DFT results

## VTaBa₂S₆ (C2/m)
r2SCAN shifted to the HSE06 gap results
theoretical onset above band gap: 0.22 eV
onset of direct absorption at 10 per μm: 1.79 eV
direct absorption at 589 nm: 9.2 per μm
efficiency of an ideal solar cell 0.5 μm thick by direct absorption: 26.9 %